crystal	symmetry	theory	remark	result
CeGa2	P6/mmm	BLYP+SOC	-	total magnetic moment per formula unit 0.64 Bohr magnetons
CdInSeI	R3m	r2SCAN+rVV10	-	magnetic moment 0.00 μB/formula unit
AlOF (aluminum fluoride oxide)	Pmn21	DFT (PBE)	-	magnetic moment 0.00 μB/formula unit
cubic SrRuO3	Pm-3m	DFT-LDA	not the ground state; doubtful	total magnetic moment per formula unit 1.22 Bohr magnetons
Cs4Fe4O9	P-3	r2SCAN+rVV10	-	magnetic moment per formula unit 0.00 μB
Mn3Cr5Co4Ge4	P-43m	MS-PBEl	doubtful; another spin order may be lower	net magnetic moment 7.00 μB per formula unit
ZrVP	Pnma	r2SCAN+rVV10	-	total spin moment 0.00 μB per formula unit
Mg3Hg12VSe16	R3m	r2SCAN+rVV10	the magnetic order is undecided	magnetic moment 0.00 μB per formula unit